Compound; Symmetry; Method; Result
Ca2TaCrC2N2; P63/mmc, #194; r²SCAN; conventional cell volume (Z = 2) 190.1 Å³
Hf5TiMo2N8; P2/m, #10; SOGGA; cell volume V (16 atoms) 170.6 Å³
A15 Nb3Au; -; vdW-DF3-opt2; "unit cell volume 140.6 Å³; number of formula units Z 2"
MgPt5Au2; I4/mmm; r²SCAN; "conventional cell volume (Z = 2) 252.3 Å³; volume per atom 15.77 Å³"
BaSrPt2P2; P-3m1, #164; PET-OMat-S (machine-learned potential); "cell volume V 141.0 Å³; number of atoms in the cell 6"
Ba2Sr2Hf3ZrO12; P-1; MACE-MPA-0+D3(BJ) (machine-learned potential); "conventional cell volume (20 atoms) 286.2 Å³; volume per atom 14.31 Å³"
K4ThSe4; C2/m, #12; SevenNet-l3i5+D3(BJ) (machine-learned potential); "cell volume 636.8 Å³; number of formula units Z 2"
Ba8Ca4Ru4Sb13; P-1; r²SCAN; cell volume V (Z = 2) 1900 Å³
Co2Ag2Cu; C2/m, #12; GGA-PBEsol; cell volume (Z = 2) 132.5 Å³
wolfram; -; GGA-PBEsol; "unit-cell volume 31.39 Å³; number of atoms in the cell 2"
CsGeH; P21/m, #11; PET-MAD-S 1.6 (machine-learned potential); cell volume V (Z = 2) 168.5 Å³
Mg3TeS2; Cmc21; r2SCAN+rVV10; cell volume (Z = 4) 615.1 Å³
La6MoS12; R-3, #148; PET-OMAD-S (machine-learned potential); "conventional cell volume (hexagonal axes) 1450 Å³; number of formula units Z 3"
CaLaRu2Sn2; P4mm; r2SCAN+rVV10+SOC; volume of the unit cell (6 atoms) 144.9 Å³
NbMoReS6; Cm, #8; PBE+D3(BJ); unit-cell volume (18 atoms) 314.5 Å³
K2Ag2GeS4; Fddd, #70; r2SCAN+rVV10; "cell volume (Z = 8) 1742 Å³; volume per atom 24.19 Å³"
K4Ca4AsP3; Pmm2, #25; GGA-PBEsol; "cell volume (12 atoms) 371.6 Å³; volume per atom 30.97 Å³"
gallium sesquisulfide; I41md, #109; GGA-PBEsol; "cell volume V 480.3 Å³; number of formula units Z 4"
Sc5GaAl2; I4/mcm, #140; r²SCAN; "unit cell volume (32 atoms) 673.3 Å³; volume per atom 21.04 Å³"
Si2ON2; Cmc21; GGA-PBEsol; "unit cell volume 239.4 Å³; number of atoms in the cell 20; volume per atom 11.97 Å³"
A15-type V3Ge; -; optB88-vdW; "volume of the conventional unit cell 107.2 Å³; number of atoms in the cell 8; volume per atom 13.40 Å³"
MgPt3In2; P2/m; r²SCAN; unit cell volume (12 atoms) 204.0 Å³
Rb4BeP2; R-3m, #166; r2SCAN+rVV10; conventional cell volume (hexagonal axes, 21 atoms) 743.2 Å³
MgCd2ZnTe4; Pmm2, #25; WC; "volume of the conventional unit cell (8 atoms) 257.3 Å³; volume per atom 32.16 Å³"